Compound; Space group; Method; Result
GaAlN2; Cm; PET-OMAD-S (machine-learned potential); "volume of the unit cell 174.8 Å³; number of formula units Z 4"
Ag3CuAl2; Pm; r2SCAN; volume of the unit cell (6 atoms) 92.87 Å³
MgY4Co; F-43m; PBE; "volume of the unit cell 2516 Å³; number of formula units Z 16"
CdAl4P4Se; R3m; r²SCANh; volume of the unit cell (hexagonal axes, 30 atoms) 652.8 Å³
MgZnSe2; P3m1; PBEsol; "volume of the unit cell 96.90 Å³; number of atoms in the cell 4"
FeCo2Pt4Ni; P2/m; PBEsol; "volume of the unit cell 104.2 Å³; number of atoms in the cell 8"
MnFe2; Cmcm; r2SCAN; volume of the unit cell (Z = 4) 120.3 Å³
Ca2Pt3O8; R-3m; SevenNet-0 (machine-learned potential); "volume of the unit cell (hexagonal axes) 533.5 Å³; number of formula units Z 3"
Ta2VMoO6; R3; r2SCAN; "volume of the unit cell (hexagonal axes, Z = 3) 331.6 Å³; volume per atom 11.05 Å³"
C4H2CdN2O2; C2/c; r²SCAN+rVV10; volume of the unit cell (88 atoms) 908.2 Å³
HfWTe8; P422; PET-OMat-S (machine-learned potential); "volume of the unit cell (10 atoms) 303.2 Å³; volume per atom 30.32 Å³"
InGa3S4; P3m1; PET-MAD-S 1.6+D3(BJ) (machine-learned potential); "volume of the unit cell 179.8 Å³; number of formula units Z 1; volume per atom 22.48 Å³"